DFT results

When monoclinic NaOsOCl4 (C2/m) is calculated with r²SCAN+D3(BJ) (remark: doubtful; other calculations of this phase find no net moment), the total spin moment is 1.00 μB per formula unit.
We ran r²SCAN+rVV10 on rhombohedral Ga3O3(PO4) (R3m) and found that its total spin moment is 0.00 μB per formula unit.
We ran DFT-LDA on rhombohedral Sb4Te3 (R-3m) and found that its total spin moment is 0.00 μB per formula unit.
We ran r²SCAN+rVV10 on Li(NH3)Br (Pmn21) and found that its total spin moment is 0.00 μB per formula unit.
When Li6BeN3 (R-3m) is calculated with r²SCAN (remark: the magnetic order is undecided), the total spin moment is 1.0 μB per formula unit.
We ran r²SCAN on Hf6Ta2Ni2Al9 (P-6m2) and found that its total spin moment is 2.05 μB per formula unit.
When orthorhombic InGaO3 (Pnma) is calculated with r²SCAN, the total spin moment is 0.00 μB per formula unit.
We ran r²SCAN on rhombohedral Zn2AlCr3O8 (R-3m) and found that its total spin moment is 0.00 μB per formula unit.